Computed values

DFT-LDA gives BaBiAs in P21/m a conventional cell volume of 191.0 Å³, a number of atoms in the cell of 6 and a volume per atom of 31.84 Å³. DFT (PBEsol) gives SrRuNiO6 in P312 a conventional cell volume (Z = 1) of 115.1 Å³ and a volume per atom of 12.79 Å³. rVV10 predicts that Sb2SeTe2 in P-1 has a conventional cell volume of 483.0 Å³ and a number of formula units Z of 3. MACE-MPA-0 (machine-learned potential) predicts that BeCdHg2Te4 in I-4 has a conventional cell volume of 526.9 Å³ and a number of formula units Z of 2. r2SCAN+rVV10 gives CsHgAs in P4/nmm a conventional cell volume (6 atoms) of 189.2 Å³. MS1 gives Ga3AlSb2P2 in Cmm2 a conventional cell volume of 395.8 Å³, a number of formula units Z of 2 and a volume per atom of 24.74 Å³. r2SCAN+D3(BJ)-ATM predicts that K2PdO3 in C2/m has a conventional cell volume (Z = 4) of 333.6 Å³. r2SCAN+rVV10 predicts that LiMn2O3 in C2/c (remark: not the ground state) has a conventional cell volume of 459.9 Å³ and a number of atoms in the cell of 48. PET-OMat-S (machine-learned potential) predicts that Pb2Hg3S5 in I-4m2 has a conventional cell volume of 608.9 Å³ and a number of formula units Z of 2. r2SCAN meta-GGA gives NaBi2O2Cl3 in I4/mmm a conventional cell volume of 327.8 Å³ and a number of formula units Z of 2. r2SCAN meta-GGA predicts that NaAuSe in P63/mmc has a conventional cell volume (6 atoms) of 138.0 Å³. SCAN predicts that CaBa3 in Fm-3m has a conventional cell volume of 935.7 Å³, a number of formula units Z of 4 and a volume per atom of 58.48 Å³. r2SCAN meta-GGA gives CaZn(CO3)2 in P-4n2 a conventional cell volume (20 atoms) of 240.0 Å³. N12 gives Ca2AuP in R3m a conventional cell volume (hexagonal axes) of 312.1 Å³, a number of formula units Z of 3 and a volume per atom of 26.01 Å³. DFT (PBEsol) predicts that Zr2Zn in I4/mmm has a conventional cell volume of 118.1 Å³ and a number of atoms in the cell of 6. HSE06 hybrid DFT predicts that LiZnP in F-43m has a conventional cell volume of 188.2 Å³ and a number of atoms in the cell of 12. DFT (PBEsol) gives rocksalt cadmium telluride (remark: doubtful) a conventional cell volume (8 atoms) of 214.2 Å³. r2SCAN meta-GGA gives Sc2AgAuSn2 in Pm a conventional cell volume (24 atoms) of 542.4 Å³. r2SCAN+rVV10 predicts that Cs3KHBr5 in P63/m has a conventional cell volume of 689.2 Å³, a number of atoms in the cell of 20 and a volume per atom of 34.46 Å³. r2SCAN meta-GGA gives Y4Rh2Zn5 in P2/m a conventional cell volume of 229.9 Å³ and a number of formula units Z of 1. DFT (PBEsol) gives MgAgZn2Se4 in C2 a conventional cell volume (16 atoms) of 383.7 Å³. DFT (PBEsol) predicts that hafnium oxide in Pbcn has a conventional cell volume of 144.9 Å³ and a number of atoms in the cell of 12. DFT (PBEsol) gives Cs2PtH6 in Fm-3m a conventional cell volume of 689.6 Å³, a number of atoms in the cell of 36 and a volume per atom of 19.16 Å³. r2SCAN meta-GGA predicts that HfMn2Co9 in R-3m has a conventional cell volume (hexagonal axes) of 448.2 Å³, a number of atoms in the cell of 36 and a volume per atom of 12.45 Å³. r2SCAN meta-GGA predicts that Sc24Al40O95Te in P1 has a conventional cell volume (160 atoms) of 1624 Å³ and a volume per atom of 10.15 Å³. r2SCAN meta-GGA predicts that Dy3(SeO3)4F in P63mc has a conventional cell volume of 628.4 Å³ and a number of atoms in the cell of 40. PET-OMAD-S (machine-learned potential) gives Sn2GeSi7 in Imm2 a conventional cell volume of 455.8 Å³ and a number of formula units Z of 2. MACE-MPA-0 (machine-learned potential) predicts that lithium hexafluorobismuthate in R-3 has a conventional cell volume (hexagonal axes, 24 atoms) of 369.6 Å³ and a volume per atom of 15.40 Å³. HSE06 hybrid DFT predicts that Mn2Cr(BO3)3 in C2/c has a conventional cell volume of 533.4 Å³ and a number of formula units Z of 4. DFT (PBEsol) predicts that ZrHf2S in Cmcm has a conventional cell volume of 294.8 Å³, a number of atoms in the cell of 16 and a volume per atom of 18.42 Å³. r2SCAN meta-GGA gives WTa2 in P-1 a conventional cell volume (6 atoms) of 103.2 Å³. r2SCAN+rVV10 gives Ca5P8 in C2/m a conventional cell volume (26 atoms) of 578.8 Å³.